Calculated properties

Formula	Symmetry	Case	Functional	Result
OScTi	P4/nmm	-	DFT-r2SCAN	lattice constant a 3.159 Å; lattice constant c 7.970 Å
Ta3Ni11Te2	I4/mmm	(001) surface	RPBE	adsorption energy of H by RPBE 0.41 eV; adsorption energy of S by RPBE 1.37 eV; adsorption energy of H less that of S by RPBE -0.96 eV